Simulation summary

At the PBEsol level, NbAgRu (P63/mmc) shows a conventional cell volume of 95.05 Å³, a number of atoms in the cell of 6 and a volume per atom of 15.84 Å³.

According to r²SCAN, Ba8Zr3Ta4O24 (R-3m) has a conventional cell volume (hexagonal axes) of 1743 Å³ and a number of atoms in the cell of 117.

According to r²SCAN, BaAu2O4 (Fmmm) has a conventional cell volume of 492.0 Å³ and a number of formula units Z of 4.

According to r²SCAN, AgF3Ni (Cmcm, No. 63) has a conventional cell volume of 240.2 Å³ and a number of atoms in the cell of 20.